- NbPtRh2 (P4/mmm, #123): r2SCAN meta-GGA average Bader volume of Nb 11.8 Å^3, average Bader volume of Rh 15.0 Å^3, average Bader volume of Pt 17.4 Å^3
- Pt8Sb (I4/mmm, #139): HSE06 hybrid DFT density of states N(E) averaged over approximately EF ± 0.4 eV 0.741 states/eV per atom